| Compound | Symmetry | Functional | Remark | Result |
|---|---|---|---|---|
| FePb2TaO6 | Fm-3m, #225 | PET-OMat-S (machine-learned potential) | not the ground state | unit cell volume (Z = 4) 506.7 Å³ |
| Li6Mg5Ni14Cu4Bi16 | R-3m, #166 | r2SCAN+rVV10 | - | conventional cell volume (hexagonal axes) 2607 Å³; number of atoms in the cell 135 |
| CaRh6As4 | P-6m2, #187 | r2SCAN | - | cell volume V 170.6 Å³; number of formula units Z 1; volume per atom 15.51 Å³ |
| ZnTlGaO4 | R3m, #160 | PBEsol | - | unit cell volume (hexagonal axes, 21 atoms) 257.2 Å³ |
| Ti8NbWN10 | Cmmm | PBEsol | - | conventional cell volume 380.8 Å³; number of formula units Z 2 |
| NaVO3 | P4mm, #99 | r2SCAN | - | cell volume (5 atoms) 57.95 Å³ |
| Sc4InN5 | C2/m, #12 | r2SCAN | - | cell volume V 234.3 Å³; number of formula units Z 2; volume per atom 11.72 Å³ |
| Ba2Mg2SiGe | Pmc21, #26 | LDA | - | unit cell volume 312.0 Å³; number of formula units Z 2 |